Simulation summary

Compound; Symmetry; Case; Method; Remark; Result
thorium nitride bromide; P4/nmm, no. 129; point defect N_{Br}, growth conditions most conducive to defect formation; r²SCAN+rVV10 with HSE06 band edges; further charges may be stable; "energy of formation for net charge +1 with the electron chemical potential at the VBM 1.32 eV; energy of formation for net charge 0 with the electron chemical potential at the VBM 2.68 eV; energy of formation for net charge -1 with the electron chemical potential at the VBM 5.30 eV"
rock salt silver chloride; -; point defect Va_{Ag}, growth conditions most conducive to defect formation; r²SCAN with HSE06 band edges; "further charges may be stable; The perfect crystal gains by a distortion that a defect or a carrier set off in another calculation, so it is probably unstable at 0 K, and these numbers are for the undistorted form"; "energy of formation for net charge 0 with the electron chemical potential at the VBM 0.98 eV; energy of formation for net charge -1 with the electron chemical potential at the VBM 1.40 eV"
Cd₃BeS₄; I4̄2m, no. 121; point defect Cd_{S}, growth conditions most conducive to defect formation; r²SCAN with HSE06 band edges; -; "energy of formation for net charge +2 with the electron chemical potential at the VBM -1.29 eV; energy of formation for net charge +1 with the electron chemical potential at the VBM 0.53 eV; energy of formation for net charge 0 with the electron chemical potential at the VBM 2.66 eV; energy of formation for net charge -1 with the electron chemical potential at the VBM 5.54 eV; energy of formation for net charge -2 with the electron chemical potential at the VBM 9.01 eV"
Ag₂SnSe₂S; Cmc2₁, no. 36; point defect Va_{Se}, growth conditions most conducive to defect formation; r²SCAN+rVV10 with HSE06 band edges; further charges may be stable; energy of formation for net charge 0 with the electron chemical potential at the VBM 0.92 eV
gallium(III) telluride; Cc, no. 9; point defect Si_{Ga}, 4a site, fractional coordinates 0.03, 0.25, 0.5, growth limit where the defect forms most readily; r²SCAN+rVV10 with HSE06 band edges; further charges may be stable; "energy of formation for net charge +1 with the electron chemical potential at the VBM 0.14 eV; energy of formation for net charge 0 with the electron chemical potential at the VBM 1.19 eV; energy of formation for net charge -1 with the electron chemical potential at the VBM 2.11 eV"
Y₂OS₂; P2₁/c, no. 14; point defect Yᵢ, growth conditions most conducive to defect formation; r²SCAN with HSE06 band edges; further charges may be stable; "energy of formation for net charge +3 with the electron chemical potential at the VBM -1.07 eV; energy of formation for net charge +2 with the electron chemical potential at the VBM 0.69 eV; energy of formation for net charge +1 with the electron chemical potential at the VBM 3.29 eV; energy of formation for net charge 0 with the electron chemical potential at the VBM 6.24 eV"
germanium diselenide; Fdd2, no. 43; point defect Sb_{Ge}, 16b (0.12 0.14 -0.02), allowed μ_i giving the lowest defect E_form; r²SCAN+rVV10 with HSE06 band edges; -; "energy of formation for net charge +1 with the electron chemical potential at the VBM -0.12 eV; energy of formation for net charge 0 with the electron chemical potential at the VBM 1.08 eV; energy of formation for net charge -1 with the electron chemical potential at the VBM 2.55 eV"
Ag2CdSiSe2S2; C2; Si vacancy, in the growth that favours it most; r²SCAN with HSE06 band edges; -; "energy of formation for net charge +2 with the electron chemical potential at the VBM 1.19 eV; energy of formation for net charge +1 with the electron chemical potential at the VBM 1.74 eV; energy of formation for net charge -1 with the electron chemical potential at the VBM 3.15 eV; energy of formation for net charge -2 with the electron chemical potential at the VBM 4.36 eV; energy of formation for net charge -3 with the electron chemical potential at the VBM 6.59 eV; energy of formation for net charge -4 with the electron chemical potential at the VBM 8.62 eV"
C₁₅H₁₅NO₈; P1̄, no. 2; point defect Va_{C}, 2i, frac. coords. 0.33 0.38 0.08, atomic μ fixed by the host's decomposition phases; r²SCAN+rVV10 with HSE06 band edges; -; energy of formation for net charge 0 with the electron chemical potential at the VBM 0.23 eV
La₂ZnPtO₆; P2₁/c, no. 14; point defect Zr_{La}, growth conditions most conducive to defect formation; r²SCAN with HSE06 band edges; further charges may be stable; "energy of formation for net charge +1 with the electron chemical potential at the VBM 0.16 eV; energy of formation for net charge 0 with the electron chemical potential at the VBM 2.70 eV; energy of formation for net charge -1 with the electron chemical potential at the VBM 5.25 eV"
ordered SiSe₀.₅S₁.₅; Cm, no. 8; point defect Va_{S}, 2a site, fractional coordinates 0.89, 0, 0.1, growth limit where the defect forms most readily; r²SCAN+rVV10 with HSE06 band edges; -; "energy of formation for net charge 0 with the electron chemical potential at the VBM 1.55 eV; energy of formation for net charge -1 with the electron chemical potential at the VBM 4.75 eV; energy of formation for net charge -2 with the electron chemical potential at the VBM 8.63 eV"
CdCN2; R-3m; Cd on N's site, in equilibrium with the phases into which the crystal would decompose; r²SCAN with HSE06 band edges; further charges may be stable; "energy of formation for net charge +1 with the electron chemical potential at the VBM 2.57 eV; energy of formation for net charge 0 with the electron chemical potential at the VBM 4.57 eV; energy of formation for net charge -1 with the electron chemical potential at the VBM 6.72 eV; energy of formation for net charge -2 with the electron chemical potential at the VBM 10.38 eV"
B-type scandia; -; point defect N_{O}, 2a site, fractional coordinates 0, 0, 0, growth limit where the defect forms most readily; r²SCAN with HSE06 band edges; further charges may be stable; "energy of formation for net charge +3 with the electron chemical potential at the VBM -1.68 eV; energy of formation for net charge +1 with the electron chemical potential at the VBM 1.14 eV; energy of formation for net charge 0 with the electron chemical potential at the VBM 2.23 eV; energy of formation for net charge -1 with the electron chemical potential at the VBM 3.88 eV"
chalcopyrite AgGaS2; I-42d; Ag vacancy, in the growth that favours it most; r²SCAN with HSE06 band edges; -; "energy of formation for net charge +1 with the electron chemical potential at the VBM 1.34 eV; energy of formation for net charge 0 with the electron chemical potential at the VBM 1.01 eV; energy of formation for net charge -1 with the electron chemical potential at the VBM 1.12 eV"
Bi₂W₂O₉; Pbcn, no. 60; point defect Va_{O}, Wyckoff position 8d at (0.25, 0.01, 0.41), chemical potential limit that minimizes the defect formation energy; r²SCAN with HSE06 band edges; -; energy of formation for net charge +2 with the electron chemical potential at the VBM -4.10 eV
MgHg₂S₃; Cmc2₁, no. 36; point defect Hgᵢ, growth conditions most conducive to defect formation; r²SCAN+rVV10 with HSE06 band edges; further charges may be stable; "energy of formation for net charge +2 with the electron chemical potential at the VBM -1.38 eV; energy of formation for net charge 0 with the electron chemical potential at the VBM 2.01 eV"
LiBaAs; P-6m2; Eu on Li's site, in the growth that favours it most; r²SCAN+rVV10 with HSE06 band edges; further charges may be stable; "energy of formation for net charge +2 with the electron chemical potential at the VBM 0.60 eV; energy of formation for net charge +1 with the electron chemical potential at the VBM 0.42 eV; energy of formation for net charge 0 with the electron chemical potential at the VBM 1.11 eV"
ordered CuAlTe₀.₅S₁.₅; C2, no. 5; point defect Cu_{Al}, growth conditions most conducive to defect formation; r²SCAN with HSE06 band edges; -; "energy of formation for net charge -2 with the electron chemical potential at the VBM 3.64 eV; energy of formation for net charge -3 with the electron chemical potential at the VBM 7.00 eV"
arsenic selenide; Pnma, no. 62; point defect Va_{Se}, Wyckoff position 4c at (0.21, 0.25, 0.31), growth conditions giving the defect its lowest formation energy; r²SCAN+rVV10 with HSE06 band edges; "further charges may be stable; The perfect crystal gains by a distortion that a defect or a carrier set off in another calculation, so it is probably unstable at 0 K, and these numbers are for the undistorted form; From another starting structure this defect rearranged the whole cell, so a lower form exists, its energies are upper limits, and its levels may be wrong"; "energy of formation for net charge +2 with the electron chemical potential at the VBM -0.58 eV; energy of formation for net charge 0 with the electron chemical potential at the VBM 1.08 eV"
Na₂PdO₂; Immm, no. 71; vanadium substituting for palladium, growth conditions most conducive to defect formation; r²SCAN with HSE06 band edges; -; "energy of formation for net charge +1 with the electron chemical potential at the VBM 3.06 eV; energy of formation for net charge 0 with the electron chemical potential at the VBM 4.79 eV"
Sr₂ZnP₂; Cmc2₁, no. 36; point defect O_{P}, 4a site, fractional coordinates 0, 0.44, 0.8, growth limit where the defect forms most readily; r²SCAN+rVV10 with HSE06 band edges; -; "energy of formation for net charge +1 with the electron chemical potential at the VBM 0.62 eV; energy of formation for net charge -1 with the electron chemical potential at the VBM 3.30 eV"
fergusonite lanthanum niobate; C2/c, no. 15; point defect Cl_{O}, 8f position, fractional coordinates 0.24, 0.47, 0.18, synthesis conditions most favouring the defect; r²SCAN with HSE06 band edges; further charges may be stable; "energy of formation for net charge 0 with the electron chemical potential at the VBM 2.07 eV; energy of formation for net charge -1 with the electron chemical potential at the VBM 7.70 eV"
BiZn₂VO₆; P1̄, no. 2; point defect Hᵢ, growth conditions most conducive to defect formation; r²SCAN with HSE06 band edges; -; "energy of formation for net charge +1 with the electron chemical potential at the VBM -1.58 eV; energy of formation for net charge 0 with the electron chemical potential at the VBM 1.51 eV"
Ag₃NbSe₂S₂; Cmm2, no. 35; point defect F_{Se}, growth conditions most conducive to defect formation; r²SCAN+rVV10 with HSE06 band edges; -; "energy of formation for net charge +1 with the electron chemical potential at the VBM 1.23 eV; energy of formation for net charge 0 with the electron chemical potential at the VBM 2.45 eV; energy of formation for net charge -1 with the electron chemical potential at the VBM 4.10 eV"
Mg2SnS4; Pnma; S on Sn's site, in the growth that favours it most; r²SCAN with HSE06 band edges; -; "energy of formation for net charge +2 with the electron chemical potential at the VBM -0.60 eV; energy of formation for net charge +1 with the electron chemical potential at the VBM 0.95 eV; energy of formation for net charge 0 with the electron chemical potential at the VBM 2.23 eV; energy of formation for net charge -1 with the electron chemical potential at the VBM 4.20 eV; energy of formation for net charge -2 with the electron chemical potential at the VBM 6.54 eV"
Ca2Ti3O8; C2/m; N on O's site, site 4i at 0.1 0 0.41, in the growth that favours it most; r²SCAN with HSE06 band edges; further charges may be stable; "energy of formation for net charge +3 with the electron chemical potential at the VBM -2.22 eV; energy of formation for net charge +1 with the electron chemical potential at the VBM 1.48 eV; energy of formation for net charge 0 with the electron chemical potential at the VBM 2.74 eV; energy of formation for net charge -1 with the electron chemical potential at the VBM 4.27 eV"
strontium yttrium tantalate; P2₁/c, no. 14; point defect La_{Sr}, growth conditions most conducive to defect formation; r²SCAN with HSE06 band edges; further charges may be stable; "energy of formation for net charge +1 with the electron chemical potential at the VBM -4.22 eV; energy of formation for net charge 0 with the electron chemical potential at the VBM 0.71 eV"
Y₂ScInS₆; R3, no. 146; point defect Va_{S}, 9b (0.04 0.68 0.27), allowed μ_i giving the lowest defect E_form; r²SCAN with HSE06 band edges; further charges may be stable; "energy of formation for net charge +2 with the electron chemical potential at the VBM -1.41 eV; energy of formation for net charge 0 with the electron chemical potential at the VBM 1.76 eV"
lead tetraborate; Pmn2₁, no. 31; point defect Tl_{Pb}, growth conditions most conducive to defect formation; r²SCAN with HSE06 band edges; -; "energy of formation for net charge +1 with the electron chemical potential at the VBM 0.03 eV; energy of formation for net charge 0 with the electron chemical potential at the VBM 1.12 eV; energy of formation for net charge -1 with the electron chemical potential at the VBM 2.79 eV"
ordered Ga₀.₂₅Al₀.₇₅P; P4̄3m, no. 215; point defect Si_{Al}, growth conditions most conducive to defect formation; r²SCAN with HSE06 band edges; -; "energy of formation for net charge +1 with the electron chemical potential at the VBM -1.23 eV; energy of formation for net charge 0 with the electron chemical potential at the VBM 0.93 eV; energy of formation for net charge -1 with the electron chemical potential at the VBM 3.94 eV"
Ca3AlP3; Pnma; interstitial H, in the growth that favours it most; r²SCAN with HSE06 band edges; -; "energy of formation for net charge +1 with the electron chemical potential at the VBM 0.19 eV; energy of formation for net charge -1 with the electron chemical potential at the VBM 2.45 eV"
ordered Hg₀.₅Zn₀.₅S; Pmn2₁, no. 31; point defect S_{Zn}, growth conditions most conducive to defect formation; r²SCAN with HSE06 band edges; -; "energy of formation for net charge +2 with the electron chemical potential at the VBM 1.12 eV; energy of formation for net charge +1 with the electron chemical potential at the VBM 1.14 eV; energy of formation for net charge 0 with the electron chemical potential at the VBM 1.62 eV; energy of formation for net charge -1 with the electron chemical potential at the VBM 2.90 eV; energy of formation for net charge -2 with the electron chemical potential at the VBM 3.96 eV"